Computed values

half-Heusler ScNiSb [F-43m, cubic], temperature: 300, bands: hse06, carriers: holes, doping: 19
functional: strained cells' levels (r²SCAN, without spin-orbit coupling)
deformation potential constant for holes: 2.3 eV

Ga2SiTe [I-42d, tetragonal], temperature: 600, bands: hse06, carriers: holes, doping: 19
functional: strained cells' levels (r²SCAN, without spin-orbit coupling)
deformation potential constant for holes: 1.8 eV

cesium lead antimonide CsPbSb [P3m1, trigonal], temperature: 600, bands: hse06, carriers: holes, doping: 19
functional: strained cells' levels (r²SCAN, without spin-orbit coupling)
deformation potential constant for holes: 0.3 eV

magnesium cadmium oxide MgCd7O8 [P3m1, trigonal]
functional: strained cells' levels (r²SCAN, without spin-orbit coupling)
deformation potential constant for holes: 0.9 eV

Rh3IrS6 [P-1], temperature: 900, bands: hse06, carriers: holes, doping: 19
functional: strained cells' levels (r²SCAN, without spin-orbit coupling)
deformation potential constant for holes: 2.4 eV

magnesium zinc sulfide MgZnS2 [Pna2_1, orthorhombic], temperature: 300, bands: hse06, carriers: holes, doping: 19
functional: strained cells' levels (r²SCAN, without spin-orbit coupling)
deformation potential constant for holes: 2.0 eV

TaCoSi [F-43m], temperature: 300, bands: hse06, carriers: holes, doping: 19
functional: strained cells' levels (r²SCAN, without spin-orbit coupling)
deformation potential constant for holes: 2.1 eV

indium gallium nitride InGaN2 [I-42d, tetragonal], temperature: 300, bands: hse06, carriers: holes, doping: 19
functional: strained cells' levels (r²SCAN, without spin-orbit coupling)
deformation potential constant for holes: 1.5 eV